Calculated properties

Fr2 H4 Hg1 in Pnma by r²SCAN → unit cell volume (Z = 4) 696.9 Å³
F6 Na2 U1 in Immm by r²SCAN-L → unit cell volume (Z = 2) 246.5 Å³, volume per atom 13.70 Å³
half-Heusler TiNiSn by r²SCAN+rVV10 → unit cell volume (Z = 4) 204.0 Å³, volume per atom 17.00 Å³
η-TiNi3 in P63/mmc by r²SCAN → unit cell volume (16 atoms) 182.1 Å³
BaCoOS in Cmcm by r²SCAN+rVV10 → unit cell volume (16 atoms) 301.3 Å³
Cu6 Pd1 Pt1 in Fm$\bar{3}$m by vdW-DF-cx → unit cell volume 396.4 Å³, number of atoms in the cell 32
As4 Hf2 Pd1 in P$\bar{4}$m2 by GGA-PBEsol → unit cell volume (Z = 1) 127.3 Å³, volume per atom 18.19 Å³
pyrope (Mg$_{3}$Al$_{2}$Si$_{3}$O$_{12}$) by LAK → unit cell volume 1509 Å³, number of atoms in the cell 160
Bi1 Ge4 In1 Sb2 Te10 in Pm by MACE-MPA-0 (machine-learned potential) → unit cell volume 586.6 Å³, number of atoms in the cell 18, volume per atom 32.59 Å³
Ag2 Ca1 Mg2 in I4/mmm by AM05 → unit cell volume 229.6 Å³, number of atoms in the cell 10
wurtzite GaN in P63mc by WC → unit cell volume (4 atoms) 45.64 Å³
Sb2RhCoO6 in P4mm by rev-vdW-DF2 → unit cell volume 118.0 Å³, number of atoms in the cell 10